{"compound": "Ca₂PCl", "space_group": "R-3m, No. 166", "method": "r2SCAN+rVV10", "D_calc [g cm⁻³]": 2.43, "energy relative to competing phases [meV/atom]": 17, "cohesive energy [eV/atom]": 4.28}
{"compound": "ScCdInC₂", "space_group": "P-4m2, No. 115", "method": "DFT-PBE", "D_calc [g cm⁻³]": 5.602, "average nearest-neighbour interatomic distance [Å]": 2.368, "lattice parameter a [Å]": 3.973, "lattice constant c [Å]": 5.562, "mean Cd-site bond distance (CN = 4) [Å]": 2.327}
{"compound": "LaNiGa", "space_group": "Pnma, No. 62", "method": "DFT (r2SCAN)", "D_calc [g cm⁻³]": 7.56, "energy relative to competing phases [meV/atom]": 41, "cohesive energy [eV/atom]": 4.38, "DOS at the Fermi level [per eV per atom]": 0.62}
{"compound": "Sc₂TaMoC₄", "space_group": "Imma, No. 74", "method": "DFT (r2SCAN)", "D_calc [g cm⁻³]": 7.56, "energy relative to competing phases [meV/atom]": 19, "cohesive energy [eV/atom]": 7.14, "DOS at the Fermi level [per eV per atom]": 0.33}
{"compound": "Cs₂CaSnO₄", "space_group": "Cmc2₁, No. 36", "method": "DFT (r2SCAN)", "D_calc [g cm⁻³]": 4.28, "cohesive energy [eV/atom]": 4.27}
{"compound": "Mg₅Cu₃Al", "space_group": "C222, No. 21", "method": "DFT (r2SCAN)", "D_calc [g cm⁻³]": 3.67, "cohesive energy [eV/atom]": 2.74, "DOS at the Fermi level [per eV per atom]": 0.34}
{"compound": "Rb₂NaYI₆", "space_group": "Fm-3m, No. 225", "method": "r2SCAN+rVV10", "D_calc [g cm⁻³]": 3.95, "energy relative to competing phases [meV/atom]": 44, "cohesive energy [eV/atom]": 3.19}
{"compound": "Li₂AlMoO₄", "space_group": "Pc, No. 7", "method": "r2SCAN+U", "D_calc [g cm⁻³]": 4.61}